Computed values

Compound  Space group  Theory  Theoretical difference between the direct and fundamental band gaps (GLLB-SC) [eV]
Cu2MoSe4  I-42m  GLLB-SC  0.28